[r²SCAN+U] orthorhombic Cu3PdO4 [Cmmm] (remark: the magnetic order is undecided): magnetization M = 0.0 μB/atom
[optPBE-vdW] rhombohedral Au [R-3m]: DOS near EF (about ±0.2 eV) = 0.309 states/eV per atom
[r²SCAN+rVV10] monoclinic RhSnS3 [P21/m]: stiffness coefficient c46 = 1.9 GPa
[r²SCAN+rVV10] In2SiTe [I-42d], (110) surface: surface energy = 0.6 J/m^2
[HSE06 hybrid DFT] SrMgAuSi2 [I-4m2]: calculated E_gap = 0.0 eV
[r²SCAN+rVV10] orthorhombic RbAuPuSe3 [Cmcm]: hull distance = 0.0 meV per atom, cohesive energy Ec = 4.01 eV/atom, crystal density = 7.57 g/cm3, SOC-corrected formation energy = -1.281 eV/atom
[r²SCAN+rVV10] monoclinic Tl5NpS4 [C2/m]: N_6s(EF) of Tl in states/(eV·Tl atom) = 0.012, N_6p(EF) of Tl in states/(eV·Tl atom) = 0.15, N_6d(EF) of Np in states/(eV·Np atom) = 0.032, N_5f(EF) of Np in states/(eV·Np atom) = 0.76, N_3p(EF) of S in states/(eV·S atom) = 0.052
[r²SCAN+U] monoclinic CaMoSbO6 [C2/c], for T = 600 K: κL along a = 2.3 W/m·K, lattice thermal conductivity along the b axis = 2.2 W/m·K, lattice thermal conductivity along the c axis = 1.3 W/m·K